First-principles data

Al4AuCu15 (P4/mmm, No. 123); r²SCAN; optical dielectric constant (real part, 633 nm) -13; Im(ε) at 633 nm 4.4
PdLa2S5 (Pnma, No. 62); r2SCAN+rVV10; average volume per atom 21.8 Å³ per atom
La4Ge3S12 (R3c, No. 161); r2SCAN + spin-orbit coupling; SOC-induced valence-band spin splitting 0.00 meV; conduction band spin-splitting energy 2 meV
CsLiTeBr4Cl2 (C2); PBEsol; static relative permittivity 8.8
FePt3Cu2 (Cmmm); r²SCAN; Vzz(Fe) -2.21 ×10²¹ V/m²; iron electric field gradient (EFG) asymmetry parameter 0.28
SnY2Se4 (C2/m, No. 12), p-type conduction; r2SCAN + spin-orbit coupling (remark: The undoped crystal's own electrons and holes change the coefficient by 10 μV/K or more up to 10¹⁸ per cm³ at 900 K, and the second set's often at heavier doping and lower temperature too. Those values hang on the gap, and on giving electrons and holes the same relaxation time. r2SCAN usually makes a gap too narrow. HSE06 gives these bands a gap of 1.20 eV); max. power factor/τ (T = 300 K) 3.6 ×10¹⁰ W/(m K² s); max. power factor/τ (T = 600 K) 11 ×10¹⁰ W/(m K² s); max. power factor/τ (T = 900 K) 21 ×10¹⁰ W/(m K² s)
Ag2BaSiSe4 (I-42m, No. 121), p-type conduction; HSE06 + spin-orbit coupling; thermopower S with 1e+18 carriers/cm³ at 300 K 383 μV/K; thermopower S with 1e+19 carriers/cm³ at 300 K 194 μV/K; thermopower S with 1e+20 carriers/cm³ at 300 K 60 μV/K
Th2N2Se (P-3m1), (11-20) surface, 4.0 Å film; HSE06; E_vac − E_CBM 2.28 eV
CaS2O3·6H2O (P-1, No. 2), conduction-band electrons; HSE06 + spin-orbit coupling; max. power factor/τ (T = 300 K) 3.3 ×10¹⁰ W/(m K² s); max. power factor/τ (T = 600 K) 7.0 ×10¹⁰ W/(m K² s); max. power factor/τ (T = 900 K) 8.8 ×10¹⁰ W/(m K² s)
CsRbCa2Sb2 (P4mm); r²SCAN (remark: without LO-TO splitting); highest phonon wavenumber at q = 0 (without LO–TO splitting) 197 1/cm
HfC (P63/mmc); r²SCAN; average volume per atom 13.2 Å³ per atom
B1 silver chloride; r²SCAN; E_above_hull 0.0 meV/atom; cohesive energy 2.73 eV atom⁻¹; density ρ 5.58 g/cm³; vs experiment: cohesive energy 533.3 kJ/mol (enthalpy of atomisation at 298.15 K), density 5.56 g/cm³ (cerargyrite, given as specific gravity)
Hf2Zr2NbS10 (P-3m1), neutral Hf vacancy, 45-atom cell; r2SCAN+SOC (remark: doubtful: the cells may differ in a second way, such as a distortion that only some of them made, so their differences needn't come from the stated change); density of states within about 0.4 eV of the Fermi energy 0.119 states/eV per atom
Y2PtNi (P4/mmm); PBEsol; B0 106 GPa
ordered Ba0.5Sr0.5TiO3 (P4mm, No. 99); PBEsol; lattice parameter a 3.928 angstrom; unit-cell edge length c 7.926 angstrom; density ρ 5.656 g/cm³; average nearest-neighbor distance 2.083 angstrom
AuYBa (P4/nmm, No. 129); r²SCAN; computed Eg^SOC 0.00 eV